First-principles data

Calculations on free holes in Sr$_2$Pt$_3$O$_8$ (space group C2/m) with HSE06 + spin-orbit coupling yield a Seebeck coefficient α for a doping density of 1e+18/cm³ at 600 K of 741 μV K⁻¹, a Seebeck coefficient α for a doping density of 1e+19/cm³ at 600 K of 543 μV K⁻¹, a Seebeck coefficient α for a doping density of 1e+20/cm³ at 600 K of 345 μV K⁻¹ and a Seebeck coefficient α for a doping density of 1e+21/cm³ at 600 K of 150 μV K⁻¹.
Calculations on free holes in diamond-cubic Ge with HSE06 + spin-orbit coupling yield a Seebeck coefficient α for a doping density of 1e+18/cm³ at 600 K of 507 μV K⁻¹, a Seebeck coefficient α for a doping density of 1e+19/cm³ at 600 K of 317 μV K⁻¹ and a Seebeck coefficient α for a doping density of 1e+20/cm³ at 600 K of 147 μV K⁻¹.
Calculations on free holes in ScAl$_2$F$_9$ (space group P$\bar{3}$m1) with HSE06 + spin-orbit coupling yield a Seebeck coefficient α for a doping density of 1e+18/cm³ at 600 K of 858 μV K⁻¹, a Seebeck coefficient α for a doping density of 1e+19/cm³ at 600 K of 660 μV K⁻¹, a Seebeck coefficient α for a doping density of 1e+20/cm³ at 600 K of 461 μV K⁻¹ and a Seebeck coefficient α for a doping density of 1e+21/cm³ at 600 K of 262 μV K⁻¹.
Calculations on free holes in ZnAu$_2$(CN)$_8$·8H$_2$O (space group P$\bar{1}$) with HSE06 + spin-orbit coupling (remark: The holes are so heavy that they may hop rather than move in bands, which the calculation assumes) yield a Seebeck coefficient α for a doping density of 1e+18/cm³ at 600 K of 717 μV K⁻¹, a Seebeck coefficient α for a doping density of 1e+19/cm³ at 600 K of 518 μV K⁻¹, a Seebeck coefficient α for a doping density of 1e+20/cm³ at 600 K of 318 μV K⁻¹ and a Seebeck coefficient α for a doping density of 1e+21/cm³ at 600 K of 97 μV K⁻¹.